{"formula": "ordered Hf0.5Ti0.5In0.5Al0.5", "sg": "P4mm, #99", "xc": "r2SCAN meta-GGA", "local magnetic moment on Ti [Bohr magnetons]": 0.28}
{"formula": "HgZnTe2", "sg": "Pna21", "case": "(100) surface, 7.7 Å film", "xc": "HSE06 hybrid DFT", "calculated VBM–CBM gap [eV]": 1.85}
{"formula": "Ba3Fe2PtO9", "sg": "P6_3mc, #186", "xc": "r2SCAN+U", "volume [A^3/atom]": 13.2}
{"formula": "Co2N", "sg": "Pnnm", "case": "double counting: fixed, bands: pbesol, kelvin: 600", "xc": "PBEsol+DMFT at 600 K with a fixed double counting", "proportion of states on the magnetic ions at the poorer edge of the DMFT band gap, defined as 0 if the gap is absent or set by a broad band [%]": 0.00}
{"formula": "Sr5PdP", "sg": "P2_1/m, #11", "xc": "r2SCAN+rVV10", "stiffness coefficient c44 [GPa]": 13.8, "stiffness coefficient c55 [GPa]": 11.6, "stiffness coefficient c66 [GPa]": 8.0, "stiffness coefficient c15 [GPa]": 0.6, "stiffness coefficient c25 [GPa]": -1.3, "stiffness coefficient c35 [GPa]": -4.1}
{"formula": "4H-SiC", "sg": "P63mc", "case": "Al on Si's site next to Cl on C's site", "xc": "r2SCAN meta-GGA", "lowest obtained energy ΔE_min at 3.15 Å defect spacing and charge +2, measured from the closest-pair configuration [eV]": 0.50, "lowest obtained energy ΔE_min at 3.61 Å defect spacing and charge +2, measured from the closest-pair configuration [eV]": 0.81, "lowest obtained energy ΔE_min at 4.4 Å defect spacing and charge +2, measured from the closest-pair configuration [eV]": 0.94}
{"formula": "Mn3Pd4Ga", "sg": "I4/mmm", "xc": "r2SCAN meta-GGA", "unscreened Drude ħω_p [eV]": 3.89, "lowest principal unscreened plasma frequency [eV]": 3.76, "solar-weighted absorptance of an optically thick sample [%]": 42, "fraction of daylight transmitted by a 10-nm-thick film [%]": 19, "hyperbolic bandwidth [eV]": 0.00, "average interband ε₂ between 800 and 2500 nm": 35}
{"formula": "LaSiBO5 stillwellite", "sg": "P3_1, #144", "xc": "r2SCAN meta-GGA", "modulus of rigidity (G) [GPa]": 68, "elastic modulus [GPa]": 178}
{"formula": "ordered SnS1.5Se0.5", "sg": "C2/m, #12", "xc": "r2SCAN+D3(BJ)", "volume [A^3/atom]": 24.1}
{"formula": "cubic lutetium pyrogermanate", "xc": "r2SCAN meta-GGA", "energy above the convex hull [meV per atom]": 0.0, "E_coh [eV atom⁻¹]": 6.14, "density [g cm⁻³]": 8.53}
{"formula": "ordered Hf0.5Zr0.5O2", "sg": "P2_1, #4", "case": "Hf vacancy (V_{Hf})", "xc": "r2SCAN with HSE06 band edges", "remark": "further charges may be stable", "ZPL (e⁻ capture at q = -3) [eV]": 3.86, "structural relaxation energy after a defect of charge -3 captures an electron [eV]": 1.51, "mean energy of the phonons coupled to electron capture by a center of charge -3 [meV]": 55, "S (Huang–Rhys, lower bound) for e⁻ capture at q = -3": 27.2, "classical CC-diagram barrier to nonradiative electron trapping by a defect of charge -3 [eV]": 0.91, "luminescence peak if a centre of charge -3 captures an electron radiatively [eV]": 2.35}
{"formula": "C5H4AgF3N2O3S", "sg": "C2/c, #15", "xc": "r2SCAN+rVV10", "stiffness coefficient c44 [GPa]": 11.4, "stiffness coefficient c55 [GPa]": 5.2, "stiffness coefficient c66 [GPa]": 7.4, "stiffness coefficient c15 [GPa]": 0.8, "stiffness coefficient c25 [GPa]": 0.9, "stiffness coefficient c35 [GPa]": -2.4}
{"formula": "MnPt7Ge2Bi2", "sg": "I4/mmm", "xc": "r2SCAN meta-GGA", "stiffness coefficient c11 [GPa]": 189, "stiffness coefficient c12 [GPa]": 120, "stiffness coefficient c13 [GPa]": 93.0, "stiffness coefficient c33 [GPa]": 205, "stiffness coefficient c44 [GPa]": 31.3, "stiffness coefficient c66 [GPa]": 84.5}
{"formula": "Pb2O3 (lead sesquioxide)", "sg": "P2_1/c, #14", "case": "free carriers (electrons)", "xc": "HSE06 + SOC", "Seebeck coefficient at 600 K and a carrier concentration of 1e+18 cm⁻³ [μV/K]": -671, "Seebeck coefficient at 600 K and a carrier concentration of 1e+19 cm⁻³ [μV/K]": -473, "Seebeck coefficient at 600 K and a carrier concentration of 1e+20 cm⁻³ [μV/K]": -276, "Seebeck coefficient at 600 K and a carrier concentration of 1e+21 cm⁻³ [μV/K]": -89}
{"formula": "K2Co(NO2)2Cl2", "sg": "P-1, #2", "xc": "r2SCAN+U", "volume [A^3/atom]": 18.6}
{"formula": "Mg2NbS2F3", "sg": "P-6m2, #187", "xc": "r2SCAN meta-GGA", "compression modulus [GPa]": 99}
{"formula": "Pd6Cu3Sn", "sg": "P2_1/m, #11", "xc": "r2SCAN meta-GGA", "heat of formation [eV atom⁻¹]": -0.23}
{"formula": "LaIr3B2", "sg": "P6/mmm, #191", "xc": "r2SCAN meta-GGA", "electron occupation of the 2p subshell per boron atom": 2.5, "barycentre of the filled part of the B 2p band referenced to the Fermi energy [eV]": -4.91}
{"formula": "KSrVO4 (potassium strontium vanadate)", "sg": "Pnma, #62", "xc": "r2SCAN meta-GGA", "b-axis electron effective mass [m_0]": 12, "electron effective mass along the a axis [m_0]": 13, "me*[001] [m_0]": 18}
{"formula": "CdSe0.125Te0.875/Zn0.25Cd0.75Te on MgTe(110)", "xc": "HSE06 + SOC", "conduction band offset Ec(second layer) − Ec(first layer) [eV]": 0.210, "valence band offset Ev(first layer) − Ev(second layer) [eV]": -0.0481, "calculated energy gap of the first layer [eV]": 1.17, "calculated energy gap of the second layer [eV]": 1.33}
{"formula": "NaPb2InI6", "sg": "R3", "xc": "r2SCAN+rVV10", "energy above the convex hull [meV per atom]": 54, "E_coh [eV atom⁻¹]": 2.65, "density [g cm⁻³]": 5.13, "heat of formation with spin-orbit effects included [eV atom⁻¹]": -0.727}
{"formula": "Mg2PdCu", "sg": "P4/mmm", "xc": "r2SCAN meta-GGA", "mean Bader charge on magnesium atoms [e]": 1.57, "mean Bader charge on palladium atoms [e]": -1.87, "mean Bader charge on copper atoms [e]": -1.27}
{"formula": "SrRh6SiSb3", "sg": "P-6m2, #187", "xc": "r2SCAN meta-GGA", "reflectivity for light of wavelength 450 nm [%]": 53, "reflectivity for light of wavelength 550 nm [%]": 50, "reflectivity for light of wavelength 633 nm [%]": 51, "reflectivity for light of wavelength 650 nm [%]": 51}
{"formula": "NbVW", "sg": "P-3m1, #164", "xc": "DFT-LDA", "remark": "doubtful: it includes the strain energy of another functional's geometry", "ΔE_mix vs. P-3m1 V2W and P-3m1 Nb2W [meV per atom]": 31.00}
{"formula": "Sc2MgGe2", "sg": "P4/mbm", "case": "(211) surface", "xc": "r2SCAN meta-GGA", "E_vac − EF [eV]": 3.85}
{"formula": "Sc3Zr3PdTe2", "sg": "P-62m, #189", "xc": "r2SCAN meta-GGA", "ε″ (interband, 0.5 eV)": 25, "ε″ (interband, 0.75 eV)": 30, "ε″ (interband, 1 eV)": 29, "ε″ (interband, 1.25 eV)": 30, "ε″ (interband, 1.5 eV)": 32, "ε″ (interband, 2 eV)": 21}
{"formula": "rucklidgeite (PbBi2Te4)", "sg": "R-3m", "case": "electrons", "xc": "HSE06 + SOC", "Seebeck coefficient at 600 K and a carrier concentration of 1e+18 cm⁻³ [μV/K]": 12, "Seebeck coefficient at 600 K and a carrier concentration of 1e+19 cm⁻³ [μV/K]": -81, "Seebeck coefficient at 600 K and a carrier concentration of 1e+20 cm⁻³ [μV/K]": -73}
{"formula": "CuInSnTe4", "sg": "Imma, #74", "xc": "r2SCAN meta-GGA", "heat of formation [eV atom⁻¹]": -0.22}
{"formula": "K5OCl", "sg": "C2/c, #15", "xc": "r2SCAN+rVV10", "number of interstitial electrons per formula unit": 0.59}
{"formula": "MgCd4S5", "sg": "I-4", "case": "Li on Mg's site", "xc": "r2SCAN+rVV10 with HSE06 band edges", "luminescence band width at 300 K for capture of an electron by the defect with charge 0 [eV]": 0.43}
{"formula": "BaPr2Lu2O7", "sg": "P2_1, #4", "xc": "r2SCAN meta-GGA", "heat of formation [eV atom⁻¹]": -3.54}
{"formula": "amorphous Ag20Ge19Si11S50", "xc": "r2SCAN+rVV10", "remark": "a learned potential made the glass; this method failed its lab check; its conductivities tend to be low", "κAF at 100 K [W/m-K]": 0.185, "κAF at 150 K [W/m-K]": 0.208, "κAF at 200 K [W/m-K]": 0.220, "κAF at 250 K [W/m-K]": 0.226, "κAF at 400 K [W/m-K]": 0.234, "κAF at 500 K [W/m-K]": 0.237}